DFT results

Within r²SCAN, BeSe3Zn2 in P3m1, no. 156 (at a pressure of 1 GPa) is found to have a static dielectric constant of 8.8.

Within BLYP, zinc-blende BP is found to have a static dielectric constant of 8.9. In the lab, it shows a static permittivity of 11 (zincblende, 300 K).

Within r²SCAN, holmium aluminum garnet (Al5Ho3O12) is found to have a static dielectric constant of 11.2.

Cd5S4Se in R3m, no. 160 was studied in r2SCAN and r2SCAN+rVV10, where its static dielectric constant equals 9.1.

Within GGA-PBEsol, H4MgNa2 in I4/mmm, no. 139 is found to have a static dielectric constant of 16.7.

MgS3Te2Zn4 in Imm2, no. 44 ([100] axis strained by +2%, remaining dimensions unchanged) was studied in GGA-PBEsol (remark: doubtful), where its static dielectric constant equals 10.2.

Within r²SCAN, BiCuOS in P4/nmm, no. 129 is found to have a static dielectric constant of 102.0.

Within r2SCAN and r2SCAN+rVV10, Br5Rb3Zn in Pnma, no. 62 is found to have a static dielectric constant of 6.0.

Within r2SCAN and r2SCAN+rVV10, SiTe2 in I-42d, no. 122 is found to have a static dielectric constant of 10.0.

La3YV4O16 in C222 was studied in r²SCAN, where its static dielectric constant equals 12.1.

Within r²SCAN, Fr2PdH6 in Fm-3m (at 3 GPa) is found to have a static dielectric constant of 5.1.

Ca2MoNbO6 in C2/m, no. 12 was studied in r2SCAN+U and HSE06, where its static dielectric constant equals 27.0.